compound  space group  system  theory  result
Mn2Se4Sn  Cmmm, orthorhombic  -  optB86b-vdW+SOC  net magnetic moment μ 0.00 μ_B/atom
CoHf2Mn  P4/mmm, tetragonal  -  r2SCAN  modulus of rigidity 79.9 GPa; Young's modulus E 205 GPa; negative ratio of transverse to axial strain 0.28; volumetric mass density 12.5 g/cc; hydrostatic bulk modulus 159 GPa; universal elastic anisotropy (A_U) 0.33
C10H6Cl2N2O2  P2_1/c, monoclinic  -  r²SCAN+rVV10  absolute value of eQV_zz/h at the nitrogen nucleus 3.84 MHz; position of the highest-frequency peak in the nitrogen NQR spectrum 2.92 MHz; V_zz at the Cl nucleus 36.8 ×10²¹ V/m²; asymmetry parameter η of the Cl EFG tensor 0.05; absolute value of eQV_zz/h at the chlorine nucleus 72.6 MHz; position of the highest-frequency peak in the chlorine NQR spectrum 36.3 MHz
La6PdSb2  P-62m, hexagonal  -  r²SCAN+rVV10  volumetric mass density 6.96 g/cc
BrNaO2Se  P2_1/m, monoclinic  -  r2SCAN  computed energy gap 1.94 eV
Cd4S3SeTe2Zn2  C2, monoclinic  (001)-plane biaxial strain: -4.5%  PBEsol  lowest zone-center optical phonon frequency (negative if imaginary) 27.94 cm-1
VTa2SiC4  R3m  -  PBEsol+DMFT  largest long-lived d-shell local moment in the paramagnetic state 0.227 μB; largest equal-time local magnetic moment of any d shell 1.764 μB; QP mass enhancement 1.131
BaTi2O5  C2  -  r2SCAN  position of the strongest Raman peak 566 cm-1; percentage contribution of the strongest mode to the total integrated Raman intensity 8; differential Raman cross section per unit volume of the strongest line 340 ×10⁻⁹ per cm per sr; Raman efficiency summed over all modes 4100 ×10⁻⁹ per cm per sr; average electronic dielectric constant 4.89
Cc Cu2GeSe3(010) on Pm-3m SrTiO3(110)  -  -  r²SCAN+rVV10  work of interfacial separation 1.06 J/m2; minimum interfacial distance 1.83 Å; potential step due to the interface dipole 1.03 eV
BiNi3Sn  Pnma, orthorhombic  -  r²SCAN+rVV10  enthalpy of formation -0.06 eV atom⁻¹
SSiTe  Pbcm, orthorhombic  temperature: 600, bands: hse06, carriers: electrons, doping: 19  perturbation theory (r²SCAN)  ion-clamped dielectric constant passed to AMSET 4.9
SmAsO4  I41/a  -  r2SCAN  K/μ 2.22; longitudinal speed of sound 6.18 km s⁻¹; shear wave velocity 3.28 km s⁻¹; average sound velocity 3.66 km s⁻¹; θ_D 473 K; glass limit of κ_lat 1.3 W/m·K
Hf2Au8Al  Immm  -  r2SCAN  V_zz at the Al nucleus 3.94 ×10²¹ V/m²; asymmetry parameter η of the Al EFG tensor 0.31
Cs2SnAs2O6  P-3m1  -  r²SCAN shifted to the HSE06 gap  long-wavelength refractive index 1.85; ε_∞ 3.41; real refractive index (589 nm) 1.88; birefringence Δn at long wavelengths 0.053; birefringence Δn at 589 nm 0.059; Abbe's number 34
columbite-type magnesium metavanadate  Pbcn, orthorhombic  -  r2SCAN  K_0 149 GPa
BaBi2F12  P-1, triclinic  2D sheet, N = 2 layers  SevenNet-l3i5+D3(BJ) (machine-learned potential)  cleaving energy 0.12 J/m2